r2SCAN run on Sc2(CN2)3 in R-3c, #167, at 300 K finished: isochoric heat capacity = 1.96 MJ/(m³ K)